First-principles data

TiMnCsBr6 (space group C2) / r²SCAN+U+rVV10 / field gradient Vzz (Cs) -6.32 ×10²¹ V/m² / field gradient's asymmetry (Cs) 0.02 / quadrupole coupling size (Cs) 0.524 MHz / highest NQR line (Cs) 0.112 MHz / field gradient Vzz (Mn) -0.32 ×10²¹ V/m² / field gradient's asymmetry (Mn) 0.92
CuAs7PS7Cl (space group P21/c) / r²SCAN+rVV10 / field gradient Vzz (Cl) 5.92 ×10²¹ V/m² / field gradient's asymmetry (Cl) 0.21 / quadrupole coupling size (Cl) 11.7 MHz / highest NQR line (Cl) 5.90 MHz
AuWHf2 (space group P4/mmm) / r²SCAN / field gradient Vzz (Hf) 6.11 ×10²¹ V/m² / field gradient's asymmetry (Hf) 0.00 / quadrupole coupling size (Hf) 498 MHz / highest NQR line (Hf) 107 MHz / field gradient Vzz (W) 28.7 ×10²¹ V/m² / field gradient's asymmetry (W) 0.00
PtZr3P (space group Cmcm) / r²SCAN / field gradient Vzz (P) -0.75 ×10²¹ V/m² / field gradient's asymmetry (P) 0.19
Ni2Si (dinickel silicide) (space group P4/nmm) / r²SCAN / field gradient Vzz (Si) -2.34 ×10²¹ V/m² / field gradient's asymmetry (Si) 0.00
SrRuGa (space group P4/nmm) / r²SCAN / field gradient Vzz (Sr) 0.26 ×10²¹ V/m² / field gradient's asymmetry (Sr) 0.00 / quadrupole coupling size (Sr) 1.88 MHz / highest NQR line (Sr) 0.314 MHz / field gradient Vzz (Ru) 8.71 ×10²¹ V/m² / field gradient's asymmetry (Ru) 0.00
ZnAu6PtBa2 (space group C2/m) / r²SCAN / field gradient Vzz (Ba) 5.26 ×10²¹ V/m² / field gradient's asymmetry (Ba) 0.14 / quadrupole coupling size (Ba) 30.0 MHz / highest NQR line (Ba) 15.1 MHz / field gradient Vzz (Zn) -7.30 ×10²¹ V/m² / field gradient's asymmetry (Zn) 0.20
CrAmO3 (space group Pnma) / r²SCAN+U / field gradient Vzz (Cr) -0.41 ×10²¹ V/m² / field gradient's asymmetry (Cr) 0.84 / quadrupole coupling size (Cr) 1.48 MHz / highest NQR line (Cr) 0.823 MHz
Sn2Pd3As (space group Cmc21) / r²SCAN / field gradient Vzz (Sn) -16.8 ×10²¹ V/m² / field gradient's asymmetry (Sn) 0.96 / field gradient Vzz (As) -7.60 ×10²¹ V/m² / field gradient's asymmetry (As) 0.31 / quadrupole coupling size (As) 57.2 MHz / highest NQR line (As) 29.1 MHz
Zn2Rh3Sc (space group P-3m1) / r²SCAN / field gradient Vzz (Sc) -0.10 ×10²¹ V/m² / field gradient's asymmetry (Sc) 0.00 / quadrupole coupling size (Sc) 0.526 MHz / highest NQR line (Sc) 0.113 MHz
C5H8Cl3GaN2 (space group C2/c) / r²SCAN+rVV10 / field gradient Vzz (Ga) -7.77 ×10²¹ V/m² / field gradient's asymmetry (Ga) 0.27 / quadrupole coupling size (Ga) 32.1 MHz / highest NQR line (Ga) 16.2 MHz
Pd7Ca3B2 (space group R-3m) / r²SCAN / field gradient Vzz (B) -0.56 ×10²¹ V/m² / field gradient's asymmetry (B) 0.00 / quadrupole coupling size (B) 0.553 MHz / highest NQR line (B) 0.277 MHz